Zn2BPN4 (space group I-4) by r2SCAN+rVV10 => net moment 0.00 μB/formula unit
ZrV2Te4 (space group Cm) by LDA => net moment 0.01 μB/formula unit
Pd3SnO8 (space group P2, monoclinic) by r2SCAN => net moment 0.00 μB/formula unit
K2HfTe2Cl (space group P-3m1) by PBEsol => net moment 0.00 μB/formula unit